When rock-salt LaSb [Fm-3m] is calculated with r2SCAN+rVV10, the strongest Raman line efficiency is 0 ×10⁻⁹ per cm per sr and the total Raman efficiency is 0 ×10⁻⁹ per cm per sr.

We ran r2SCAN+rVV10 with HSE06 band edges on P-3m1 Ge2Sb2Te5(0001) on Fm-3m SrS(100) and found that its valence offset (film less substrate) is 0.839 eV and its conduction offset (film less substrate) is -2.24 eV.

We ran r2SCAN meta-GGA on Cu₂HfIn [P6₃/mmc] and found that its mean Bader basin volume (Cu) is 15.4 Å³, its mean Bader basin volume (Hf) is 15.0 Å³ and its mean Bader basin volume (In) is 19.7 Å³.

When Pm-3m TmAu(110) on Pm-3m BaSnO3(110) is calculated with r2SCAN+rVV10, the shortest distance across is 2.03 Å and the interface dipole is -0.940 eV.

We ran r2SCAN meta-GGA on Ac₂InSbO₇ [Imma] and found that its mean electron mass is 0.33 m_e.

We ran r2SCAN meta-GGA on LiYMgN2 [P3m1] and found that its density is 4.10 g/cm³, its energy above competing phases is 29 meV/atom and its cohesive energy is 4.62 eV/atom.

When SrCaGe₂ (010) [Pmc2₁] (top layer CaGe, then SrGe) is calculated with r2SCAN meta-GGA, the work function is 3.13 eV.

We ran PBEsol+DMFT on V2Ir3In [P4/mmm] and found that its largest lasting moment of a d shell in the paramagnet is 0.365 μB, its largest instantaneous moment of a d shell is 1.859 μB and its mass enhancement of the quasiparticles is 1.280.

When Ru₅Pt₄ (100) [I4/mmm] (t_film = 8.1 Å) is calculated with r2SCAN+SOC, the work function is 4.63 eV.

We ran DFT (PBEsol) on TlInCuCl₂Br₂ [Cmmm] and found that its energy of formation is -0.72 eV/atom.

We ran HSE06 hybrid DFT on BaTe₃O₈ [C2/c] and found that its calculated band gap is 4.07 eV.

When Hf3Ni4Sb4 [I-42m] is calculated with r2SCAN meta-GGA, the mean Bader basin volume (Hf) is 14.4 Å³, the mean Bader basin volume (Ni) is 16.2 Å³ and the mean Bader basin volume (Sb) is 27.4 Å³.

We ran PET-OMat-S (machine-learned potential) on A15 V₃Al and found that its lowest optical phonon at the zone centre (negative if imaginary) is 96.53 cm⁻¹.

When Ni(O₂)₂F₂ [Pca2₁] is calculated with r2SCAN+rVV10, the vibrational free energy (50 K) is 63 meV/atom, the vibrational free energy (100 K) is 60 meV/atom, the vibrational free energy (200 K) is 44 meV/atom, the vibrational free energy (298 K) is 19 meV/atom, the vibrational free energy (600 K) is -94 meV/atom and the vibrational free energy (1000 K) is -299 meV/atom.

When CaZn₇O₈ [P3m1] is calculated with r2SCAN meta-GGA, the electron mass (in the ab plane) is 0.24 m_e and the electron mass (along c) is 0.25 m_e.

When the V_In defect in corundum-type indium oxide is calculated with r2SCAN with HSE06 band edges (remark: further charges may be stable), the unpaired electrons (charge +3) is 0.00, the unpaired electrons (charge +2) is 1, the unpaired electrons (charge +1) is 2, the unpaired electrons (charge -2) is 1 and the unpaired electrons (charge -3) is 0.00.

We ran r2SCAN+D4 on NdSeF [P4/nmm] and found that its shear modulus is 50 GPa and its Young's modulus is 128 GPa.

We ran r2SCAN+rVV10 with HSE06 band edges on the V_Rb defect in rubidium disulfide [P-62m] (3g position, fractional coordinates 0.64, 0, 0.5, growth environment where the defect forms most readily) (remark: further charges may be stable) and found that its formation energy with Fermi level at valence band top (charge 0) is 0.68 eV and its formation energy with Fermi level at valence band top (charge -1) is 2.10 eV.

When Ca₂AuO₂I [R-3m] is calculated with DFT (PBEsol), the mean electron mass is 0.54 m_e.

When ScHfMn3Co [Cm] is calculated with r2SCAN meta-GGA, the shear modulus is 76 GPa and the Young's modulus is 181 GPa.

When YMgZn17 [R3m] is calculated with r2SCAN meta-GGA, the unscreened plasma energy of free electrons is 4.26 eV, the least unscreened plasma energy over polarisations is 4.16 eV, the lowest plasmon is 12.31 eV, the plasmonic quality −ε1/ε2 at 633 nm is 0.22, the sunlight absorbed by an opaque piece is 27 % and the daylight through a 10 nm film is 10 %.

We ran HSE06 hybrid DFT on the S_P defect (6-fold site) in CsRbAuP [Amm2] (1 of 8 replaced) (remark: doubtful: it includes the strain energy of another functional's geometry) and found that its substitution energy is 0.00 eV.

We ran HSE06 hybrid DFT on K₂ZrTiO₆ [P2/m] ((2+2) SL) and found that its mean distance from Zr to its 6 nearest neighbours is 2.102 Å and its mean distance from Ti to its 6 nearest neighbours is 2.002 Å.

We ran r2SCAN+rVV10 on 1T-HfS2 [P-3m1] and found that its highest phonon frequency is 341 cm-1, its mean phonon frequency is 214 cm-1, its Debye temperature of the mean phonon frequency is 411 K, its widest phonon gap is 0 cm-1, its zero point energy is 39.9 meV/atom and its isochoric specific heat at 298 K is 0.278 J/(g K).